Computed values

According to r2SCAN, Ti2I5Br [Cm] (remark: another spin order may be lower) has a total magnetic moment of 2.0 μB/formula unit. At the r2SCAN level, TlNiVO$_4$ [Pnma, no. 62] shows a total magnetic moment of 0.00 μB/formula unit. According to r2SCAN, KTiW$_3$Si$_8$N$_{16}$ [P$\bar{6}$m2, no. 187] has a total magnetic moment of 0.00 μB/formula unit. According to PBE, kalsilite (KAlSiO4) [P63] has a total magnetic moment of 0.00 μB/formula unit.